First-principles data

melt-quenched amorphous 33.9Nb₂O₅·23.6Ta₂O₅·42.5TiO₂ was studied in r²SCAN+rVV10 (remark: a learned potential made the glass), where its harmonic heat capacity at 500 K equals 0.508 J/(g K) and its harmonic heat capacity at 600 K equals 0.527 J/(g K). Within r²SCAN+U, the (10-11) face of rhodochrosite (manganese carbonate) (a half layer of MnO₂ termination above CO) is found to have a magnetic moment within the atomic spheres of the uppermost Mn atoms of 4.11 μB. O on F's site in BaY2Si2O7F2 [P-1] (site 2i at 0.35 0.48 0.07) was studied in r²SCAN with HSE06 band edges, where its ε(0/-1) − Ev equals 1.93 eV and its Ec − ε(0/-1) equals 5.00 eV. Within r2SCAN meta-GGA, La2Al3 [Cmce] is found to have a La 5d partial density of states at the Fermi level per eV per La atom of 0.90, a La 4f partial density of states at the Fermi level per eV per La atom of 0.088 and an Al 3p partial density of states at the Fermi level per eV per Al atom of 0.36. Within r2SCAN meta-GGA, tetragonal Mg₂In₈Bi [P4/mmm, #123] is found to have a C11 of 52.4 GPa, a C12 of 32.1 GPa, a C13 of 38.7 GPa, a C33 of 63.8 GPa, a C44 of 5.8 GPa and a C66 of 7.5 GPa. triclinic Gd₃CuO₆ [P-1, #2] was studied in SevenNet-l3i5+D3(BJ) (machine-learned potential), where its lowest ω_opt(Γ) (< 0 if imaginary) equals 76.31 cm-1. triclinic Au₅Ga₂Sb₂ [P-1, #2] was studied in r2SCAN meta-GGA, where its volume per atom equals 21 Å³ per atom. Within r2SCAN meta-GGA, trigonal Ac₂AsH₂Cl [P-3m1, #164] is found to have an energy above hull (E_hull) of 4 meV per atom, an E_coh per atom of 4.19 eV per atom, a calculated density of 7.15 g/cm^3 and an energy of formation including the spin-orbit interaction of -1.535 eV per atom.